Ta₃Mo₃Pt₂ (R32); r²SCAN; unit cell volume (hexagonal axes): 392.5 Å³; number of formula units Z: 3
La4RuIr (Cmmm); r²SCAN; unit cell volume (12 atoms): 394.8 Å³; volume per atom: 32.90 Å³
Cs₂ScAgF₆ (Fm3̄m); GGA-PBEsol; unit cell volume: 709.2 Å³; number of formula units Z: 4
h-MgO (P6₃/mmc); r²SCAN+rVV10; unit cell volume (Z = 2): 43.76 Å³; volume per atom: 10.94 Å³
TiSi₄C₅ (P3m1); GFN1-xTB (tight binding); unit cell volume: 112.9 Å³; number of atoms in the cell: 10
Sc₂ZrN₃ (I4/mmm); r²SCAN; unit cell volume (Z = 2): 139.0 Å³
GaSI (Pnnm); optB86b-vdW; unit cell volume: 372.6 Å³; number of atoms in the cell: 12
K₂ZrF₄Br₂ (I4/mmm); SevenNet-0 (machine-learned potential); unit cell volume (18 atoms): 463.7 Å³; volume per atom: 25.76 Å³
Ag₂ZnSiSe₂S₂ (C2); rev-vdW-DF2; unit cell volume: 363.8 Å³; number of atoms in the cell: 16
Sn₄Hg₂SeS₂Te₃ (Pm); GGA-PBEsol; unit cell volume (12 atoms): 350.0 Å³
Ag₂SbGaTe₄ (Ama2); r²SCAN; unit cell volume (32 atoms): 1081 Å³
InAs (Pa3̄); r²SCAN; unit cell volume (16 atoms): 417.5 Å³
Ag₂InAlO₄ (P3̄m1); r²SCAN; unit cell volume: 102.6 Å³; number of formula units Z: 1
A15 Nb₃In; PET-OMAD-S (machine-learned potential); unit cell volume: 145.8 Å³; number of formula units Z: 2
Th₂ScSi₆ (P6/mmm); r²SCAN; unit cell volume: 175.3 Å³; number of formula units Z: 1; volume per atom: 19.48 Å³
half-Heusler ScAuSn; HSE; unit cell volume (Z = 4): 269.5 Å³; volume per atom: 22.46 Å³
ThCr2Si2-type BaRh₂As₂ (I4/mmm); r²SCAN; unit cell volume (Z = 2): 214.1 Å³; volume per atom: 21.41 Å³
NiAs-type MnAs; PBE+U; unit cell volume (Z = 2): 78.80 Å³
AgGa (P6̄m2); vdW-DF3-opt1; unit cell volume: 33.73 Å³; number of formula units Z: 1; volume per atom: 16.87 Å³
LiFe₂Cl₅ (I4₁/amd); r²SCAN+U; unit cell volume: 788.8 Å³; number of formula units Z: 4; volume per atom: 24.65 Å³
HfNb₂Mo (P4/mmm); PET-OMAD-S (machine-learned potential); unit cell volume (Z = 1): 71.15 Å³; volume per atom: 17.79 Å³
CsReS₄ (I4₁/amd); GGA-PBE; unit cell volume: 877.0 Å³; number of formula units Z: 4
CdHgZn₂Te₂Se₂ (Pm); GGA-PBEsol; unit cell volume (8 atoms): 225.3 Å³; volume per atom: 28.16 Å³
Tl₂GaGe₃SiBO₁₂ (I4̄); r²SCAN; unit cell volume (Z = 8): 2366 Å³
Pd₃S (I4̄); r²SCAN; unit cell volume (Z = 8): 479.0 Å³; volume per atom: 14.97 Å³
CsFeSnS₃ (Cmcm); r²SCAN+rVV10; unit cell volume (Z = 4): 660.7 Å³; volume per atom: 27.53 Å³
Ba2PbSiSe6 (C2); HSE; unit cell volume: 638.2 Å³; number of atoms in the cell: 20
RbKCuP (P21/m); HSE; unit cell volume (Z = 2): 225.2 Å³; volume per atom: 28.15 Å³
BaScZn (P4/mmm); r²SCAN+SOC; unit cell volume (6 atoms): 176.6 Å³
YInO₃ (R3c); GGA-PBEsol; unit cell volume (hexagonal axes, 30 atoms): 405.4 Å³; volume per atom: 13.51 Å³
Mn2CoZn (F-43m); r²SCAN (remark: not the ground state); unit cell volume: 206.6 Å³; number of atoms in the cell: 16
AgPF6 (R-3); r²SCAN+rVV10; unit cell volume (hexagonal axes): 292.8 Å³; number of formula units Z: 3